Calculations on LuLiOF2 (Cmcm) with r2SCAN yield a net moment per formula unit of 0.00 μB.

Calculations on Fe3Si (Fm-3m) with MVS yield a net moment per formula unit of 7.17 μB.

Calculations on SnCdCa (P-62m) with r2SCAN yield a net moment per formula unit of 0.00 μB.

Calculations on Ni2MgLuB8 (Amm2) with r2SCAN yield a net moment per formula unit of 0.00 μB.

With r2SCAN+rVV10, we obtain for Bi2Sr4S (I4/mmm) a net moment per formula unit of 0.00 μB.

With PBE+U, we obtain for MoIrCo2O8 (C2/m) (remark: another spin order may be lower) a net moment per formula unit of 2.00 μB.

With r2SCAN+rVV10, we obtain for PdK2H5 (P4/mmm) a net moment per formula unit of 0.00 μB.

Calculations on Sn3AgLa3 (Cmcm) with r2SCAN (remark: the magnetic order is undecided) yield a net moment per formula unit of 1.06 μB.

With r2SCAN+U, we obtain for MnMgO2 (I4_1/amd) a net moment per formula unit of 0.00 μB.

With r2SCAN, we obtain for Ag2BaSb2 (P4/nmm) a net moment per formula unit of 0.00 μB.

With r2SCAN, we obtain for Cs2KGaF6 (Fm-3m) a net moment per formula unit of 0.00 μB.

With PBE, we obtain for L12 Pd3Co a net moment per formula unit of 3.07 μB.

With r2SCAN+rVV10, we obtain for NiY2S5 (P2_1/m) a net moment per formula unit of 0.00 μB.

Calculations on Pt2Ni9Ge (P4/mmm) with BEEF-vdW yield a net moment per formula unit of 4.02 μB.

With PBE+U, we obtain for VCs2O3F (Pnma) a net moment per formula unit of 0.00 μB.

With PBE, we obtain for Sc4Pt6Al7 (Im-3m) a net moment per formula unit of 0.00 μB.